Simulation summary

- cubic Nb<sub>3</sub>Rh in Pm-3n, #223: PET-OMAD-S (machine-learned potential) unit-cell volume (Z = 2) 133.4 Å³